| Compound | Space group | System | Functional | Remark | Result |
|---|---|---|---|---|---|
| Tb2Ni2Sn | P4/mbm | - | DFT (PBEsol) | doubtful | mean density of states in a window of roughly ±0.2 eV centred on EF 3.438 states/eV per atom |
| EuPd3 | - | (111)-oriented film, about 7 Å thick, with yttrium in place of the outermost europium | hybrid DFT (HSE06) | - | mean density of states in a window of roughly ±0.2 eV centred on EF 0.271 states/eV per atom; spin polarization near EF 15.11 %; largest single-site spin moment (m_max) 6.107 Bohr magnetons |
| InBiS2 | R-3m | - | optPBE-vdW | - | mean density of states in a window of roughly ±0.2 eV centred on EF 0.151 states/eV per atom; Fermi-surface average of vF 10.63 10⁵ m/s |
| WOBr3 | C2/m | uniaxial strain ∥ [100]: +2% | r2SCAN+rVV10 | - | mean density of states in a window of roughly ±0.2 eV centred on EF 0.893 states/eV per atom |
| Sc3Zn | I4/mmm | - | DFT (LDA) | - | mean density of states in a window of roughly ±0.2 eV centred on EF 1.521 states/eV per atom; Fermi-surface average of vF 1.846 10⁵ m/s |
| Zr3Rh2PdAlIn2 | Amm2 | (001) biaxial strain, ε = -1% | BEEF-vdW | - | mean density of states in a window of roughly ±0.2 eV centred on EF 0.536 states/eV per atom |
| LaCuSi | P63/mmc | - | WC | - | mean density of states in a window of roughly ±0.2 eV centred on EF 0.540 states/eV per atom |
| Sc3RhNi2 | P4/mmm | - | vdW-DF3-opt2 | - | mean density of states in a window of roughly ±0.2 eV centred on EF 0.589 states/eV per atom |
| BaPdAgGa | R3m | - | DFT (PBEsol) | - | mean density of states in a window of roughly ±0.2 eV centred on EF 0.574 states/eV per atom; Fermi-surface average of vF 5.394 10⁵ m/s; shear modulus (VRH average) 20.14 GPa; E_Hill 53.74 GPa; C11 101.7 GPa; C12 51.12 GPa |
| Pt2Pd3Si4 | P3m1 | at a pressure of 10 GPa | DFT (PBEsol) | - | mean density of states in a window of roughly ±0.2 eV centred on EF 0.341 states/eV per atom |
| NiCuAl2 | P4/mmm | - | DFT (LDA) | - | mean density of states in a window of roughly ±0.2 eV centred on EF 0.216 states/eV per atom; Fermi-surface average of vF 9.184 10⁵ m/s |
| LaFe2PN | Cmcm | (100) surface, 7.5 Å film | DFT (PBEsol) | - | mean density of states in a window of roughly ±0.2 eV centred on EF 0.912 states/eV per atom |
| Hf6NiGe2 | P-62m | - | DFT (LDA) | - | mean density of states in a window of roughly ±0.2 eV centred on EF 0.909 states/eV per atom |
| TiNbVW | F-43m | (001) biaxial strain, ε = -0.75% | r2SCAN+rVV10 | - | mean density of states in a window of roughly ±0.2 eV centred on EF 1.576 states/eV per atom; Fermi-surface average of vF 3.918 10⁵ m/s; energy difference ΔE with respect to the unstrained lattice 1.349 meV atom⁻¹; avg. in-plane stress (+ = tension) -1.925 GPa |
| YZr2N3 | I4/mmm | - | DFT (PBEsol) | - | mean density of states in a window of roughly ±0.2 eV centred on EF 0.266 states/eV per atom |
| YRhPtZn | F-43m | - | DFT (r2SCAN) | - | mean density of states in a window of roughly ±0.2 eV centred on EF 0.499 states/eV per atom; Fermi-surface average of vF 4.460 10⁵ m/s |